formula & space group & case & functional & remark & result \\
\hline
Pt₁₂Si₅ & I4/m & - & r2SCAN meta-GGA & - & electrons per atom (filled shells, Pt 5d) 9.0; band centre from the Fermi level (filled shells, Pt 5d) -3.85 eV; electrons per atom (filled shells, Si 3p) 2.8; band centre from the Fermi level (filled shells, Si 3p) -5.53 eV \\
ordered MnP₀.₅As₀.₅ & Pmn2₁ & neutral arsenic vacancy (V_As), 32-atom cell, chemical potentials of the pure elements & DFT-LDA & doubtful: it includes the strain energy of another functional's geometry & formation energy 3.1 eV \\
glassy Fe₇₁W₅B₂₄ (at.%) & - & - & r2SCAN meta-GGA & a learned potential made the glass; this method failed its lab check & vibrational thermal conductivity at 300 K 0.78 W/(m K) \\
PtO₂ & R3̄m & - & r2SCAN+rVV10 & - & volume 12 Å³ per atom \\